Computed values

With r2SCAN, we obtain for NiRh₄Ga₃ (Pmmm, #47) a states at the Fermi level per eV per atom of its element (Ni 3d) of 0.76, a states at the Fermi level per eV per atom of its element (Rh 4d) of 0.37, a states at the Fermi level per eV per atom of its element (Ga 4s) of 0.010 and a states at the Fermi level per eV per atom of its element (Ga 4p) of 0.064. Calculations on Cc Cu₂SnS₃ (010) with a P2₁/c SrNb₂O₆ (010) overlayer, fit 2 with r²SCAN+rVV10 yield a work of separation of 0.710 J/m², a shortest distance across of 2.04 Å and an interface dipole of -0.289 eV. With PBEsol, we obtain for TiAl₈ (I4/mmm, #139) (remark: without LO-TO splitting) a highest zone-center phonon frequency of 295 cm⁻¹. Calculations on Pt(NH₃)₂(OH)₂Cl₂ (P2₁/m, #11) with r²SCAN+rVV10 yield a mean Bader basin volume (N) of 13.2 Å³, a mean Bader basin volume (H) of 2.7 Å³, a mean Bader basin volume (Pt) of 13.3 Å³, a mean Bader basin volume (O) of 16.1 Å³ and a mean Bader basin volume (Cl) of 30.4 Å³. With MACE-MPA-0 (machine-learned potential), we obtain for MgZnGe₂As₄ (I4̄, #82) a bulk modulus of 58 GPa. Calculations on NaAgCdSeS (P3m1, #156) (superlattice with a 1 + 1 repeat) with PBEsol yield an elastic constant C44 of 9.71 GPa, a highest zone-centre vibration of the computed cell of 196.7 cm⁻¹, a Poisson's ratio (Hill average) of 0.338, a longitudinal speed of sound in a polycrystal of 3.183 km/s, a transverse speed of sound in a polycrystal of 1.573 km/s and an elastic Debye temperature of 187.0 K. Calculations on Se on the Te site (SeTe) in Cu₂CdGeTe₂Se₂ (Fmm2, #42) (in the growth limit that most favours this defect) with r²SCAN+rVV10 with HSE06 band edges yield a formation energy with Fermi level at valence band top (charge 0) of -0.03 eV. With r²SCAN+U, we obtain for manganese(II) orthovanadate (I4̄, #82) a formation energy of -2.29 eV per atom.